First-principles data

| Compound | Space group | Method | Remark | Magnetic moment per formula unit [μB] |
|---|---|---|---|---|
| Cr3Fe3GeAs2 | P-62m | DFT-HSE06 | other calculations of this phase find no net moment | 16.82 |
| W2Mo3Si3 | Ibam | DFT-r2SCAN | - | 0.00 |
| MgSbF5 | C2/c | r2SCAN+rVV10 | - | 0.00 |
| U2Ir2Sn | P4/mbm | DFT-r2SCAN | other calculations of this phase find no net moment | 3.39 |
| NaBa2AuO4 | P4/mmm | DFT-r2SCAN | - | 0.00 |
| Cs5Ga2 | P4/mmm | DFT-r2SCAN | the magnetic order is undecided | 0.38 |
| Ca2Au7Al3 | P2/m | DFT-r2SCAN | - | 0.00 |
| C14H10Br4FeS9 | P-1 | DFT (LDA) | another spin order may be lower | 5.00 |
| CaPrPd6 | P4/mmm | DFT-r2SCAN | 4f moments left out | 0.00 |
| BaCaBi | P4/nmm | r2SCAN+rVV10 | - | 1.0 |
| GeP4S7 | P-3m1 | HSE06+D3 | - | 0.00 |
| AgBr (silver bromide) | P3m1 | DFT-HSE06 | - | 0.00 |
| Mo2VSe2Te4 | P3m1 | rev-vdW-DF2 | - | 0.79 |
| TaVIr2O8 | Immm | PBEsol+SOC | another spin order may be lower | 0.97 |
| LaNiP | I41md | DFT-PBE | - | 0.00 |
| Nd9Th | R-3m | r2SCAN+rVV10 | 4f moments left out | 0.00 |
| Ir3Ga | Fm-3m | DFT-PBEsol | - | 0.34 |
| Rb3Br2Cl | P4/mmm | r2SCAN+rVV10 | - | 0.00 |
| gamma′-GaSe | R-3m | r2SCAN+D4 | - | 0.00 |
| PbTaSe2 | P-6m2 | r2SCAN+rVV10 | - | 0.00 |
| Dy5As4S | I4/m | DFT-r2SCAN | 4f moments left out | 0.00 |
| VWMoMn | F-43m | DFT-r2SCAN | - | 0.5 |
| CsFeUN3 | P21/m | DFT-r2SCAN | - | 0.00 |
| Na3Fe5O8 | P-4 | DFT-r2SCAN | - | 3.00 |